DFT results

| compound | space group | functional | remark | result |
|---|---|---|---|---|
| Sc2BiSbO8 | Cmmm | SevenNet-0 (machine-learned potential) | - | unit cell volume 307.4 Å³; number of atoms in the cell 24 |
| CsCl-type HfRu | - | DFT (PBEsol) | - | unit cell volume 32.86 Å³; number of formula units Z 1 |
| C₂SiSnTi₄ | P6̄m2, #187 | r²SCAN+D3(BJ)-ATM | - | unit cell volume 109.8 Å³; number of formula units Z 1 |
| bismuth antimonide | R3m, #160 | DFT (LDA) | - | unit cell volume (hexagonal axes, Z = 3) 189.8 Å³; volume per atom 31.62 Å³ |
| HfZrIr6B | F-43m | DFT (PBEsol) | - | unit cell volume (36 atoms) 515.9 Å³ |
| F₆KNaSn₂ | R3, #146 | DFT (r2SCAN) | - | unit cell volume (hexagonal axes) 552.6 Å³; number of atoms in the cell 30 |
| SSeZn₂ | R3m, #160 | DFT (PBE) | - | unit cell volume (hexagonal axes) 261.2 Å³; number of atoms in the cell 12 |
| As4SeS | P-1 | r²SCAN+rVV10 | - | unit cell volume 309.8 Å³; number of formula units Z 2 |
| argyrodite ClLi₆O₅P | - | DFT (PBEsol) | - | unit cell volume 553.3 Å³; number of formula units Z 4 |
| AsCuFSr | P4/nmm, #129 | PET-MAD-S 1.6 (machine-learned potential) | - | unit cell volume (Z = 2) 145.2 Å³ |
| Hf3TaN2 | Cmcm | DFT (r2SCAN) | - | unit cell volume (24 atoms) 355.7 Å³ |
| Hg₄N₁₀Zr₁₁ | P3̄m1, #164 | DFT (PBEsol) | - | unit cell volume 343.2 Å³; number of formula units Z 1; volume per atom 13.73 Å³ |
| Ge₂HfTi | Amm2, #38 | optB86b-vdW | - | unit cell volume (8 atoms) 139.6 Å³; volume per atom 17.45 Å³ |
| kyanite (Al₂O₅Si) | - | rigid-ion Morse (force field) | - | unit cell volume 290.8 Å³; number of atoms in the cell 32; volume per atom 9.086 Å³ |
| cesium sulfide | P3̄m1, #164 | r²SCAN+rVV10 | - | unit cell volume 131.9 Å³; number of formula units Z 1 |
| Cu₂TaTi | Fm3̄m, #225 | DFT (PBEsol) | - | unit cell volume (Z = 4) 228.5 Å³; volume per atom 14.28 Å³ |
| CrO₈Sn₂Ti | Immm, #71 | PET-OMat-S (machine-learned potential) | - | unit cell volume 274.8 Å³; number of atoms in the cell 24 |
| delta-aluminum hydroxide | - | DFT (r2SCAN) | - | unit cell volume 187.3 Å³; number of formula units Z 4 |
| Pt₂S₃Se₃Ti | Cm, #8 | rev-vdW-DF2 | - | unit cell volume 367.0 Å³; number of atoms in the cell 18 |
| AgAu₃Mg₄ | Im3̄m, #229 | DFT (PBE) | - | unit cell volume 289.8 Å³; number of atoms in the cell 16 |
| GeHf₂Si₂W | Cmmm, #65 | DFT (PBEsol) | doubtful: it relaxed to a cell whose proportions differ from the given one's by over 8% | unit cell volume 195.6 Å³; number of atoms in the cell 12; volume per atom 16.30 Å³ |
| MnSe | R-3m | DFT (PBE) | - | unit cell volume (hexagonal axes) 118.0 Å³; number of atoms in the cell 6 |
| Ga₂MnNi₃ | P3̄m1, #164 | DFT (PBEsol) | - | unit cell volume (6 atoms) 70.40 Å³; volume per atom 11.73 Å³ |
| GaO₆TaYb₂ | P2₁/c, #14 | DFT (PBE) | - | unit cell volume 237.8 Å³; number of atoms in the cell 20; volume per atom 11.89 Å³ |
| NbS₄W | P2/m, #10 | r²SCAN+D3(BJ) | - | unit cell volume 110.8 Å³; number of formula units Z 1 |
| CuPd₅ | R32, #155 | PET-OMat-S (machine-learned potential) | - | unit cell volume (hexagonal axes, Z = 3) 267.2 Å³ |
| B₅N₃Sb₂ | Imm2, #44 | mBEEF | - | unit cell volume 232.4 Å³; number of atoms in the cell 20 |
| dicopper antimonide | P4/nmm, #129 | DFT (PBEsol) | - | unit cell volume 94.63 Å³; number of atoms in the cell 6 |
| scheelite-type sodium perrhenate | - | MACE-MPA-0 (machine-learned potential) | - | unit cell volume 368.1 Å³; number of formula units Z 4 |
| lithium bismuthate | R3̄c, #167 | PBE+D3(BJ) | - | unit cell volume (hexagonal axes, 30 atoms) 368.9 Å³ |
| GeLa₁₇ScSi₁₈Zn₁₇ | Pm, #6 | DFT (r2SCAN) | - | unit cell volume 1204 Å³; number of atoms in the cell 54 |
| Al₂BiGa₂P₂Sb | Pmm2, #25 | DFT (r2SCAN) | - | unit cell volume 200.6 Å³; number of atoms in the cell 8 |